Ca(OH)2 (space group P-3m1) was studied in optB86b-vdW, where its conventional cell volume (5 atoms) equals 53.30 Å³.
Within PET-OMat-S (machine-learned potential), Co1 N1 O2 Sr1 (space group P4/mmm, no. 123) is found to have a conventional cell volume (5 atoms) of 58.30 Å³.
Within EAM (force field), Co2 Ni4 Ta1 Ti1 (space group Pmm2, no. 25) is found to have a volume of the conventional unit cell (Z = 1) of 97.20 Å³.
Mg3 S1 Te2 (space group Imm2, no. 44) was studied in DFT (PBEsol), where its unit cell volume equals 351.3 Å³, its number of formula units Z equals 2 and its volume per atom equals 29.27 Å³.
α-strontium monoaluminate was studied in optB86b-vdW, where its unit cell volume equals 384.7 Å³ and its number of atoms in the cell equals 28.
C22H14N2 (space group P21/c, no. 14) was studied in rVV10, where its conventional cell volume equals 692.5 Å³, its number of atoms in the cell equals 76 and its volume per atom equals 9.112 Å³.
Ge1 Si2 Sn5 (space group Cm, no. 8) was studied in SevenNet-l3i5 (machine-learned potential), where its cell volume V equals 478.6 Å³ and its number of formula units Z equals 2.
Ni1 Pd1 Si1 Sr1 (space group P63mc, no. 186) was studied in SOGGA, where its cell volume V equals 153.7 Å³ and its number of atoms in the cell equals 8.
Ag1 In4 Ni1 (space group P4/mmm, no. 123) was studied in r2SCAN meta-GGA, where its conventional cell volume equals 123.8 Å³ and its number of formula units Z equals 1.
Within HSEsol, Pt3 Rb2 Se4 (space group Fmmm, no. 69) is found to have a conventional cell volume (36 atoms) of 975.2 Å³.
K2 Rb1 Sc3 Te6 (space group Cm, no. 8) was studied in DFT (PBEsol), where its conventional cell volume equals 767.3 Å³ and its number of atoms in the cell equals 24.
Within r2SCAN+rVV10, Cd3Hg3Se2Te4 (space group Cm) is found to have a conventional cell volume of 780.7 Å³ and a number of formula units Z of 2.
Within PET-OMAD-S (machine-learned potential), sodium indate (NaInO2) (space group R-3m, no. 166) is found to have a unit-cell volume (hexagonal axes) of 149.7 Å³ and a number of atoms in the cell of 12.
TaO(AsO4) (space group P21/c) was studied in r2SCAN meta-GGA, where its volume of the conventional unit cell (Z = 8) equals 841.1 Å³.
La1 Pt2 Sc1 Zn2 (space group P-3m1, no. 164) was studied in r2SCAN meta-GGA, where its unit-cell volume equals 118.1 Å³ and its number of atoms in the cell equals 6.
Within DFT (PBEsol), β-Mg3As2 (space group P-3m1) is found to have a conventional cell volume of 105.1 Å³ and a number of atoms in the cell of 5.
Ta5 V1 (space group P4/mmm, no. 123) was studied in DFT (PBEsol), where its cell volume V (Z = 1) equals 101.7 Å³.
Within r2SCAN meta-GGA, ordered W0.75Mo0.25 (space group I4/mmm, no. 139) is found to have a cell volume of 253.6 Å³, a number of atoms in the cell of 16 and a volume per atom of 15.85 Å³.
Ag2 As2 Ga4 S3 Se1 (space group C2, no. 5) was studied in WC, where its volume of the unit cell equals 542.7 Å³ and its number of formula units Z equals 2.
Within r2SCAN meta-GGA, Ni1 Pd2 Pt7 Sb2 (space group Cmmm, no. 65) is found to have a conventional cell volume (Z = 2) of 389.0 Å³ and a volume per atom of 16.21 Å³.
Within r2SCAN meta-GGA, dicalcium cuprate (Ca2CuO3) (space group Immm, no. 71) is found to have a cell volume V of 148.7 Å³ and a number of atoms in the cell of 12.
ordered Mg0.5Zn0.5S (space group I41/amd, no. 141) was studied in BEEF-vdW, where its unit-cell volume equals 279.8 Å³ and its number of atoms in the cell equals 16.
Within r2SCAN+D3(BJ), Br2 I2 Pt1 (space group P2/m, no. 10) is found to have a unit-cell volume (Z = 1) of 151.0 Å³.
Within HSE06 hybrid DFT, pseudobrookite Ga2TiO5 is found to have a unit cell volume (Z = 4) of 353.9 Å³.